Computed values

When KI (Fm-3m) is measured, the zone-centre LO phonon is 139 cm⁻¹ (rock-salt, single crystal, from assignment of second-order Raman spectra). hybrid DFT (HSE06) gives rock-salt potassium iodide an ω_max(Γ) with LO-TO splitting of 131 cm^-1 and a wavenumber of the LO mode at the zone centre of 131 cm^-1.